{"compound": "Al2 As1 In2 N3", "space_group": "#8", "method": "r2SCAN meta-GGA", "avg. NN distance at the As site (4 neighbors) [Å]": 2.377}